With HSE06, we obtain for TaGe2 (space group P4/nmm) (remark: doubtful: it includes the strain energy of another functional's geometry) an energy relative to the P6222 structure of 97.63 meV/atom.